When holes in fergusonite LaNbO4 (C2/c) is calculated with r²SCAN + SOC, the 900 K Seebeck coefficient when doped to 1e+18 carriers per cubic centimeter is 825 μV K⁻¹, the 900 K Seebeck coefficient when doped to 1e+19 carriers per cubic centimeter is 627 μV K⁻¹, the 900 K Seebeck coefficient when doped to 1e+20 carriers per cubic centimeter is 429 μV K⁻¹ and the 900 K Seebeck coefficient when doped to 1e+21 carriers per cubic centimeter is 235 μV K⁻¹.
When holes in 2H-gallium(II) sulfide is calculated with HSE06 + SOC, the 900 K Seebeck coefficient when doped to 1e+18 carriers per cubic centimeter is 618 μV K⁻¹, the 900 K Seebeck coefficient when doped to 1e+19 carriers per cubic centimeter is 420 μV K⁻¹ and the 900 K Seebeck coefficient when doped to 1e+20 carriers per cubic centimeter is 224 μV K⁻¹.
We ran HSE06 + SOC on holes in Y4N2Se2S (C2/m) and found that its 900 K Seebeck coefficient when doped to 1e+18 carriers per cubic centimeter is 694 μV K⁻¹, its 900 K Seebeck coefficient when doped to 1e+19 carriers per cubic centimeter is 496 μV K⁻¹, its 900 K Seebeck coefficient when doped to 1e+20 carriers per cubic centimeter is 303 μV K⁻¹ and its 900 K Seebeck coefficient when doped to 1e+21 carriers per cubic centimeter is 144 μV K⁻¹.
We ran HSE06 + SOC on holes in Ca3Sr2Sb4 (P2_1/c) and found that its 900 K Seebeck coefficient when doped to 1e+18 carriers per cubic centimeter is -105 μV K⁻¹, its 900 K Seebeck coefficient when doped to 1e+19 carriers per cubic centimeter is -12 μV K⁻¹, its 900 K Seebeck coefficient when doped to 1e+20 carriers per cubic centimeter is 249 μV K⁻¹ and its 900 K Seebeck coefficient when doped to 1e+21 carriers per cubic centimeter is 113 μV K⁻¹.
We ran r²SCAN + SOC on holes in scandium pyrogermanate (Fd-3m) and found that its 900 K Seebeck coefficient when doped to 1e+18 carriers per cubic centimeter is 857 μV K⁻¹, its 900 K Seebeck coefficient when doped to 1e+19 carriers per cubic centimeter is 659 μV K⁻¹, its 900 K Seebeck coefficient when doped to 1e+20 carriers per cubic centimeter is 461 μV K⁻¹ and its 900 K Seebeck coefficient when doped to 1e+21 carriers per cubic centimeter is 262 μV K⁻¹.
We ran r²SCAN + SOC on electrons in CoScC2 (P4/nmm) (remark: The undoped crystal's own electrons and holes change the coefficient by 10 μV/K or more up to 10²¹ per cm³ at 300 K, up to 10²¹ at 600 K and up to 10²¹ at 900 K, and the second set's often at heavier doping and lower temperature too. Those values hang on the overlap, and on giving electrons and holes the same relaxation time. r2SCAN can close a real gap) and found that its 900 K Seebeck coefficient when doped to 1e+18 carriers per cubic centimeter is -14 μV K⁻¹, its 900 K Seebeck coefficient when doped to 1e+19 carriers per cubic centimeter is -14 μV K⁻¹, its 900 K Seebeck coefficient when doped to 1e+20 carriers per cubic centimeter is -14 μV K⁻¹ and its 900 K Seebeck coefficient when doped to 1e+21 carriers per cubic centimeter is -20 μV K⁻¹.
We ran HSE06 + SOC on holes in GaMg2AgSe4 (I-42m) and found that its 900 K Seebeck coefficient when doped to 1e+18 carriers per cubic centimeter is 770 μV K⁻¹, its 900 K Seebeck coefficient when doped to 1e+19 carriers per cubic centimeter is 571 μV K⁻¹, its 900 K Seebeck coefficient when doped to 1e+20 carriers per cubic centimeter is 375 μV K⁻¹ and its 900 K Seebeck coefficient when doped to 1e+21 carriers per cubic centimeter is 188 μV K⁻¹.
When electrons in Sn4GeTe4Se (R3m) is calculated with r²SCAN + SOC (remark: The undoped crystal's own electrons and holes change the coefficient by 10 μV/K or more up to 10¹⁸ per cm³ at 300 K, up to 10¹⁹ at 600 K and up to 10²⁰ at 900 K, and the second set's often at heavier doping and lower temperature too. Those values hang on the gap, and on giving electrons and holes the same relaxation time. r2SCAN usually makes a gap too narrow. HSE06 gives these bands a gap of 0.17 eV), the 900 K Seebeck coefficient when doped to 1e+19 carriers per cubic centimeter is -72 μV K⁻¹, the 900 K Seebeck coefficient when doped to 1e+20 carriers per cubic centimeter is -214 μV K⁻¹ and the 900 K Seebeck coefficient when doped to 1e+21 carriers per cubic centimeter is -120 μV K⁻¹.
We ran r²SCAN + SOC on electrons in Ag3SeO3F3 (R3) (remark: The undoped crystal's own electrons and holes change the coefficient by 10 μV/K or more up to 10¹⁹ per cm³ at 300 K, up to 10²⁰ at 600 K and up to 10²⁰ at 900 K, and the second set's often at heavier doping and lower temperature too. Those values hang on the overlap, and on giving electrons and holes the same relaxation time. r2SCAN can close a real gap. HSE06 gives these bands a gap of 0.95 eV) and found that its 900 K Seebeck coefficient when doped to 1e+18 carriers per cubic centimeter is -72 μV K⁻¹, its 900 K Seebeck coefficient when doped to 1e+19 carriers per cubic centimeter is -72 μV K⁻¹ and its 900 K Seebeck coefficient when doped to 1e+20 carriers per cubic centimeter is -72 μV K⁻¹.
When holes in Bi2BaSe4 (Cmcm) is calculated with r²SCAN + SOC (remark: The undoped crystal's own electrons and holes change the coefficient by 10 μV/K or more up to 10¹⁹ per cm³ at 600 K and up to 10²⁰ at 900 K, and the second set's often at heavier doping and lower temperature too. Those values, of which some even have their sign reversed, hang on the gap, and on giving electrons and holes the same relaxation time. r2SCAN usually makes a gap too narrow. HSE06 gives these bands a gap of 0.38 eV), the 900 K Seebeck coefficient when doped to 1e+18 carriers per cubic centimeter is -116 μV K⁻¹, the 900 K Seebeck coefficient when doped to 1e+19 carriers per cubic centimeter is -59 μV K⁻¹, the 900 K Seebeck coefficient when doped to 1e+20 carriers per cubic centimeter is 270 μV K⁻¹ and the 900 K Seebeck coefficient when doped to 1e+21 carriers per cubic centimeter is 154 μV K⁻¹.
We ran r²SCAN + SOC on electrons in SrRh2Se4O12 (P2/m) and found that its 900 K Seebeck coefficient when doped to 1e+18 carriers per cubic centimeter is -802 μV K⁻¹, its 900 K Seebeck coefficient when doped to 1e+19 carriers per cubic centimeter is -604 μV K⁻¹, its 900 K Seebeck coefficient when doped to 1e+20 carriers per cubic centimeter is -405 μV K⁻¹ and its 900 K Seebeck coefficient when doped to 1e+21 carriers per cubic centimeter is -207 μV K⁻¹.
We ran HSE06 + SOC on electrons in AgSrSeF (P4/nmm) and found that its 900 K Seebeck coefficient when doped to 1e+18 carriers per cubic centimeter is -486 μV K⁻¹, its 900 K Seebeck coefficient when doped to 1e+19 carriers per cubic centimeter is -291 μV K⁻¹ and its 900 K Seebeck coefficient when doped to 1e+20 carriers per cubic centimeter is -121 μV K⁻¹.
When electrons in half-Heusler ErAuSn (F-43m) is calculated with r²SCAN + SOC (remark: The undoped crystal's own electrons and holes change the coefficient by 10 μV/K or more up to 10²⁰ per cm³ at 300 K, up to 10²⁰ at 600 K and up to 10²⁰ at 900 K, and the second set's often at heavier doping and lower temperature too. Those values hang on the overlap, and on giving electrons and holes the same relaxation time. r2SCAN can close a real gap. In the DFT code and without spin-orbit coupling, HSE06 gives these bands a gap of 0.20 eV), the 900 K Seebeck coefficient when doped to 1e+18 carriers per cubic centimeter is -42 μV K⁻¹, the 900 K Seebeck coefficient when doped to 1e+19 carriers per cubic centimeter is -47 μV K⁻¹, the 900 K Seebeck coefficient when doped to 1e+20 carriers per cubic centimeter is -88 μV K⁻¹ and the 900 K Seebeck coefficient when doped to 1e+21 carriers per cubic centimeter is -94 μV K⁻¹.
When holes in Zr3O3N2 (Cm) is calculated with HSE06 + SOC, the 900 K Seebeck coefficient when doped to 1e+18 carriers per cubic centimeter is 794 μV K⁻¹, the 900 K Seebeck coefficient when doped to 1e+19 carriers per cubic centimeter is 595 μV K⁻¹, the 900 K Seebeck coefficient when doped to 1e+20 carriers per cubic centimeter is 397 μV K⁻¹ and the 900 K Seebeck coefficient when doped to 1e+21 carriers per cubic centimeter is 199 μV K⁻¹.
When holes in wurtz-stannite CdLi2GeO4 is calculated with r²SCAN + SOC, the 900 K Seebeck coefficient when doped to 1e+18 carriers per cubic centimeter is 860 μV K⁻¹, the 900 K Seebeck coefficient when doped to 1e+19 carriers per cubic centimeter is 662 μV K⁻¹, the 900 K Seebeck coefficient when doped to 1e+20 carriers per cubic centimeter is 464 μV K⁻¹ and the 900 K Seebeck coefficient when doped to 1e+21 carriers per cubic centimeter is 266 μV K⁻¹.
When electrons in Au2SrGeSe4 (I222) is calculated with HSE06 + SOC, the 900 K Seebeck coefficient when doped to 1e+18 carriers per cubic centimeter is -580 μV K⁻¹, the 900 K Seebeck coefficient when doped to 1e+19 carriers per cubic centimeter is -387 μV K⁻¹, the 900 K Seebeck coefficient when doped to 1e+20 carriers per cubic centimeter is -204 μV K⁻¹ and the 900 K Seebeck coefficient when doped to 1e+21 carriers per cubic centimeter is -88 μV K⁻¹.
We ran r²SCAN + SOC on electrons in NaSn(C2O4)F·H2O (P-1) (remark: The electrons are so heavy that they may hop rather than move in bands, which the calculation assumes) and found that its 900 K Seebeck coefficient when doped to 1e+18 carriers per cubic centimeter is -775 μV K⁻¹, its 900 K Seebeck coefficient when doped to 1e+19 carriers per cubic centimeter is -577 μV K⁻¹, its 900 K Seebeck coefficient when doped to 1e+20 carriers per cubic centimeter is -378 μV K⁻¹ and its 900 K Seebeck coefficient when doped to 1e+21 carriers per cubic centimeter is -174 μV K⁻¹.
We ran HSE06 + SOC on holes in PZT 75/25 (I4mm) and found that its 900 K Seebeck coefficient when doped to 1e+18 carriers per cubic centimeter is 642 μV K⁻¹, its 900 K Seebeck coefficient when doped to 1e+19 carriers per cubic centimeter is 444 μV K⁻¹, its 900 K Seebeck coefficient when doped to 1e+20 carriers per cubic centimeter is 251 μV K⁻¹ and its 900 K Seebeck coefficient when doped to 1e+21 carriers per cubic centimeter is 97 μV K⁻¹.
We ran r²SCAN + SOC on electrons in BiYO3 (C2/m) and found that its 900 K Seebeck coefficient when doped to 1e+18 carriers per cubic centimeter is -696 μV K⁻¹, its 900 K Seebeck coefficient when doped to 1e+19 carriers per cubic centimeter is -498 μV K⁻¹, its 900 K Seebeck coefficient when doped to 1e+20 carriers per cubic centimeter is -303 μV K⁻¹ and its 900 K Seebeck coefficient when doped to 1e+21 carriers per cubic centimeter is -132 μV K⁻¹.
When holes in MgCa4Si2N6 (Fddd) is calculated with r²SCAN + SOC, the 900 K Seebeck coefficient when doped to 1e+18 carriers per cubic centimeter is 762 μV K⁻¹, the 900 K Seebeck coefficient when doped to 1e+19 carriers per cubic centimeter is 563 μV K⁻¹, the 900 K Seebeck coefficient when doped to 1e+20 carriers per cubic centimeter is 365 μV K⁻¹ and the 900 K Seebeck coefficient when doped to 1e+21 carriers per cubic centimeter is 169 μV K⁻¹.
When holes in ZnCdSeS (R3m) is calculated with HSE06 + SOC, the 900 K Seebeck coefficient when doped to 1e+18 carriers per cubic centimeter is 637 μV K⁻¹, the 900 K Seebeck coefficient when doped to 1e+19 carriers per cubic centimeter is 440 μV K⁻¹, the 900 K Seebeck coefficient when doped to 1e+20 carriers per cubic centimeter is 254 μV K⁻¹ and the 900 K Seebeck coefficient when doped to 1e+21 carriers per cubic centimeter is 114 μV K⁻¹.
When electrons in rock-salt yttrium bismuthide (Fm-3m) is calculated with r²SCAN + SOC (remark: The undoped crystal's own electrons and holes change the coefficient by 10 μV/K or more up to 10²¹ per cm³ at 300 K, up to 10²¹ at 600 K and up to 10²¹ at 900 K, and the second set's often at heavier doping and lower temperature too. Those values hang on the overlap, and on giving electrons and holes the same relaxation time. r2SCAN can close a real gap. HSE06 gives these bands no gap), the 900 K Seebeck coefficient when doped to 1e+18 carriers per cubic centimeter is -19 μV K⁻¹, the 900 K Seebeck coefficient when doped to 1e+19 carriers per cubic centimeter is -19 μV K⁻¹, the 900 K Seebeck coefficient when doped to 1e+20 carriers per cubic centimeter is -20 μV K⁻¹ and the 900 K Seebeck coefficient when doped to 1e+21 carriers per cubic centimeter is -25 μV K⁻¹.
When electrons in Ti6Ba2O11N2 (Cm) is calculated with HSE06 + SOC, the 900 K Seebeck coefficient when doped to 1e+18 carriers per cubic centimeter is -773 μV K⁻¹, the 900 K Seebeck coefficient when doped to 1e+19 carriers per cubic centimeter is -575 μV K⁻¹, the 900 K Seebeck coefficient when doped to 1e+20 carriers per cubic centimeter is -377 μV K⁻¹ and the 900 K Seebeck coefficient when doped to 1e+21 carriers per cubic centimeter is -187 μV K⁻¹.
We ran hybrid DFT (HSE06) on holes in Rh3PrC (Pm-3m) and found that its 900 K Seebeck coefficient when doped to 1e+18 carriers per cubic centimeter is -7 μV K⁻¹, its 900 K Seebeck coefficient when doped to 1e+19 carriers per cubic centimeter is -7 μV K⁻¹, its 900 K Seebeck coefficient when doped to 1e+20 carriers per cubic centimeter is -6 μV K⁻¹ and its 900 K Seebeck coefficient when doped to 1e+21 carriers per cubic centimeter is 10 μV K⁻¹.